Computed values

- Hf5TiC2N4 [C2/m], +0.5% biaxial strain in the (001) plane: r2SCAN electronic DOS in a window of about ±0.4 eV centered on the Fermi energy 0.274 states/eV per atom, E<sub>strain</sub> 1.026 meV/atom, avg. in-plane stress (+ = tension) 3.053 GPa
- Os3 P3 Se1 Te2 [P2<sub>1</sub>/c]: r2SCAN+rVV10 volume 18 Å3/atom
- Ag1 Ga2 Pd1 [Pmc2<sub>1</sub>]: r2SCAN total magnetic moment per atom 0.0 μ_B/atom
- Ir5 Ni2 Pt3 [Cm], Cm site ordering, fraction of unlike pairs = 48%: PBEsol volume 14 Å3/atom
- WC(10-10)/Nb<sub>3</sub>Ge(110) interface: r2SCAN+rVV10 work of interfacial separation 4.79 J/m², minimum interfacial distance 2.01 Å, Φ(WC) − Φ(Nb<sub>3</sub>Ge) 1.74 eV
- monazite NdPO<sub>4</sub>, T/K = 600: r2SCAN frequency ω at which the normalized cumulative κ<sub>L</sub> reaches 50% 64 1/cm, frequency ω at which the normalized cumulative κ<sub>L</sub> reaches 90% 305 1/cm
- In1 Ru2 Ta1 [Fm-3m]: LDA electronic DOS in a window of about ±0.4 eV centered on the Fermi energy 0.287 states/eV per atom
- Ca6Au2N3Cl [P-3m1]: r2SCAN shifted to the HSE06 gap calculated excess of the optical onset over the energy gap 0.17 eV, E<sub>onset</sub> (direct absorption, α = 10/μm) 1.97 eV, direct absorption coefficient at 589 nm 17 per μm, η<sub>max</sub> of an ideal 0.5 μm thick solar cell (direct transitions only) 26.6 %
- ordered ScSe<sub>0.25</sub>S<sub>0.75</sub> [R-3m]: r2SCAN+rVV10 total magnetic moment per atom 0.0 μ_B/atom
- Cu2 Mg1 S8 Sn3 [R-3m]: r2SCAN (remark: without LO-TO splitting) highest phonon wavenumber at q = 0 (without LO–TO splitting) 364 1/cm
- La6 Nb1 O12 [R-3]: r2SCAN (remark: may be too low, without LO-TO splitting) maximum phonon wavenumber 676 1/cm
- Al10 Ir2 Y1 [Cmcm]: r2SCAN λ at the reflectance dip 700 nm, reflectance R(λ<sub>dip</sub>) 56 %
- BaPb2(CO3)2F2 [R-3m], (01-12) surface, ending in F over PbO and C: r2SCAN+rVV10 shift of the outer F atoms toward the vacuum, relative to the slab midplane -0.53 Å
- Rb3Mn2Cl2F5 [I4/mmm]: r2SCAN+U shifted to the HSE06 gap long-wavelength index of refraction 1.57, optical permittivity ε<sub>opt</sub> 2.46, n(589 nm) 1.58, double refraction at long wavelengths 0.024, refractive-index anisotropy at 589 nm 0.026, constringence 62
- Pt1 Rh1 [C2/m]: r2SCAN partial DOS of Rh 4d states at E<sub>F</sub> per eV and Rh atom 1.94, partial DOS of Pt 5d states at E<sub>F</sub> per eV and Pt atom 1.23
- Cu2TlBSe4 [I-4]: PBEsol volume 21 Å3/atom